[HSE06 + spin-orbit coupling] Sr4PtTi3O12 (space group P4/m), electrons: Seebeck coefficient at 600 K and a carrier concentration of 1e+18 cm⁻³ = -557 uV/K, Seebeck coefficient at 600 K and a carrier concentration of 1e+19 cm⁻³ = -360 uV/K, Seebeck coefficient at 600 K and a carrier concentration of 1e+20 cm⁻³ = -171 uV/K, Seebeck coefficient at 600 K and a carrier concentration of 1e+21 cm⁻³ = -71 uV/K
[HSE06 hybrid DFT] monoclinic CuMnO2: calculated E_gap = 2.0 eV
[r²SCAN+U+rVV10] MgMn3Cl8 (space group R-3m, rhombohedral): calculated minimum direct energy gap = 4.07 eV
[r²SCAN+rVV10] La6As3PS2 (space group C2/m) (remark: metallic, and in good metals electrons carry most of the heat): B/G ratio = 1.70, P-wave velocity V_P = 4.91 km s⁻¹, v_t = 2.82 km s⁻¹, mean sound velocity v_m = 3.13 km s⁻¹, Debye temperature T_D = 308 K, κ_ph,min = 0.64 W m-1 K-1
[r2SCAN meta-GGA] Ca3Pd4In7 (space group C2/m): spectral extent of optical hyperbolicity = 0.00 eV, average imaginary part of the interband relative permittivity (800–2500 nm) = 51
[r2SCAN meta-GGA] SrPtGa6 (space group P4/mmm, tetragonal): 450 nm reflectance = 54 %, 550 nm reflectance = 54 %, 633 nm reflectance = 58 %, 650 nm reflectance = 59 %
[r²SCAN+rVV10] ZnSnSbAs (space group Cc): shortest Zn–As distance = 2.45 Å, shortest Sn–As distance = 2.63 Å, shortest Zn–Sb distance = 2.63 Å
[r²SCAN+D3(BJ)] In2GaSe2S (space group P3m1, trigonal), applied [1-100]–[0001] shear of +3.6%: effective mass of electrons = 0.14 m0
[r²SCAN + spin-orbit coupling] LaInF6 (space group Fm-3m, cubic), electrons: maximum power factor divided by relaxation time at room temperature = 3.5 ×10¹⁰ W/(m K² s), maximum power factor divided by relaxation time at 600 K = 8.8 ×10¹⁰ W/(m K² s), maximum power factor divided by relaxation time at 900 K = 12 ×10¹⁰ W/(m K² s)
[r2SCAN meta-GGA] La2RhAu3Zn4 (space group P-4m2, tetragonal) (remark: metallic, and in good metals electrons carry most of the heat): B/G ratio = 5.44, P-wave velocity V_P = 3.47 km s⁻¹, v_t = 1.33 km s⁻¹, mean sound velocity v_m = 1.51 km s⁻¹, Debye temperature T_D = 166 K, κ_ph,min = 0.46 W m-1 K-1
[r²SCAN+rVV10] NbGa3(001) (I4/mmm)/NbP(001) (I4_1md): closest atomic contact across the interface = 2.64 Å
[r2SCAN meta-GGA] (011) CuAlTeS surface (space group I2_12_12_1, orthorhombic), terminated by S over Al and, on the other side, terminated by Cu over Te: mean specific surface energy = 0.32 J/m², mean tensile surface stress averaged over in-plane directions = 0.3 N/m
[HSE06 hybrid DFT] C15 ZrFe2: net spin moment = 1.3 μ_B/atom; vs expt.: saturation moment per atom = 1.04 μB (cubic Laves, polycrystal, 4.2 K, saturation magnetization)
[HSE06 hybrid DFT] MoGaAl (space group I4_1md, tetragonal): calculated density = 7.15 g/cm3, formation energy ΔE_cp relative to the most competing phases = -4 meV per atom
[r2SCAN meta-GGA] Sr2MgIr2 (space group Immm, orthorhombic): CIELAB lightness = 73, colour parameter a* = 1, CIE b* = 4, CIELAB chroma C* = 4
[r2SCAN meta-GGA] CeFeSi (space group P4/nmm, tetragonal): principal EFG component V_zz at the Fe site = -0.49 ×10²¹ V/m², EFG asymmetry parameter η at the Fe site = 0.51, principal EFG component V_zz at the Si site = 0.53 ×10²¹ V/m², EFG asymmetry parameter η at the Si site = 0.29